Simulation summary

We ran r2SCAN on CoNa₆S₄ in P6₃mc and found that its largest on-site spin moment (sphere-integrated) is 2.35 μB and its total energy of the lowest non-AM ordering minus that of the lowest AM ordering is -0.6 meV per magnetic atom.
We ran r2SCAN+rVV10 on Nb₅Se₈ in C2/m and found that its maximum local magnetic moment is 0.88 μB, its magnetization is 0.00 T, its absolute spin polarisation at the Fermi level is 0.00 % and its lowest energy among non-FM spin configurations, referenced to FM is -74 meV per magnetic atom.
When bismuth tantalate (BiTaO₄) in Cm is calculated with r2SCAN, the energy separation ΔE to the next valence band is 0.37 eV.
We ran r2SCAN on Ni₅SrAs₃ in Cmcm and found that its formation energy per atom is -0.6 eV/atom.